[dielectric-dependent PBE0] a-Be0.6Zr0.4O1.4 on top of InP (remark: a learned potential made the glass; this method failed its lab check): computed insulator gap = 6.447 eV
[dielectric-dependent PBE0] amorphous Hf0.8Sc0.2O1.9 on GaN (remark: a learned potential made the glass): computed insulator gap = 6.233 eV
[dielectric-dependent PBE0] a-Ba0.8Nb0.2O1.3 on top of Si (remark: a learned potential made the glass; this method failed its lab check): computed insulator gap = 4.612 eV
[dielectric-dependent PBE0] a-TiO2 on top of InGaAs2 (remark: a learned potential made the glass; this method failed its lab check): computed insulator gap = 4.660 eV